DFT results

RbPTeO₅ (P1̄) by r2SCAN with spin–orbit coupling → r2SCAN gap with the coupling 4.43 eV
Zn₃HgMg₂O₆ (P3m1) by GGA-PBEsol → bulk modulus 125 GPa
InRhPr (P6̄2m) by r²SCAN → field gradient Vzz (In) 3.05 ×10²¹ V/m², field gradient's asymmetry (In) 0.24, quadrupole coupling size (In) 57.0 MHz, highest NQR line (In) 9.45 MHz
GaRh₄Mg₃ (P4/mmm) by r²SCAN → elastic constant C44 84.29 GPa, Poisson's ratio (Hill average) 0.275, longitudinal speed of sound in a polycrystal 5.538 km/s, transverse speed of sound in a polycrystal 3.085 km/s, elastic Debye temperature 420.5 K
Y₈NTe₄S₃ (R3̄m) by r²SCAN → mean Bader charge (Y) 1.66 e, mean Bader charge (N) -2.18 e, mean Bader charge (Te) -1.42 e, mean Bader charge (S) -1.80 e
Ta₂Te₃ (P2₁/m) by r2SCAN+rVV10 → mean Bader charge (Ta) 1.04 e, mean Bader charge (Te) -0.69 e
Hf3Ni (Cmcm) by r²SCAN → electrons per atom (filled shells, Hf 5d) 3.1, band centre from the Fermi level (filled shells, Hf 5d) -1.81 eV, electrons per atom (filled shells, Ni 3d) 8.8, band centre from the Fermi level (filled shells, Ni 3d) -2.63 eV
Pu₂BrCl₅ (Pm) by r2SCAN+U → mean Bader charge (Pu) 2.08 e, mean Bader charge (Br) -0.63 e, mean Bader charge (Cl) -0.70 e
C₁₀H₄ClMnO₄S (P1̄) by r2SCAN+rVV10 → distance to the next valence band 0.20 eV
Al₁₂Tc (Im3̄) by r²SCAN → bulk modulus 103 GPa
SrGeMoO₅ (C2/c) by r2SCAN+U shifted to the HSE06 gap → electronic permittivity 6.11, birefringence at long wavelengths 1.307, birefringence at 589 nm 1.321, onset of direct absorption at 1 per μm 1.29 eV, calculated onset above band gap 0.02 eV, onset of direct absorption at 10 per μm 1.29 eV
LiTlSrBr4 (P21/m) by r2SCAN+rVV10 → field gradient Vzz (Sr) 4.15 ×10²¹ V/m², field gradient's asymmetry (Sr) 0.61, quadrupole coupling size (Sr) 30.6 MHz, highest NQR line (Sr) 4.94 MHz
cubic rubidium lead fluoride, free holes by r2SCAN with spin–orbit coupling → highest power factor over relaxation time (300 K) 2.3 ×10¹⁰ W/(m K² s), highest power factor over relaxation time (600 K) 6.5 ×10¹⁰ W/(m K² s), highest power factor over relaxation time (900 K) 12 ×10¹⁰ W/(m K² s)
HgGeTe (P3m1), temp. 300 K by r2SCAN+rVV10 → cubic forces at classical thermal displacements percent of harmonic 28, four phonon percent of heat carrying phonons scattering 17, tunnelling percent of conductivity 11
Ga₂Mo₅Hf (P4̄m2) by PET-OMat-S (machine-learned potential) → shear modulus (Hill average) 87.89 GPa, Young's modulus (Hill average) 227.9 GPa, elastic constant C11 352.9 GPa, elastic constant C12 101.1 GPa, elastic constant C13 114.8 GPa, elastic constant C33 312.7 GPa
Sr2InGaS5 (Cmc21) by r²SCAN → elastic constant (C44) 25.4 GPa, elastic constant (C55) 36.0 GPa, elastic constant (C66) 31.5 GPa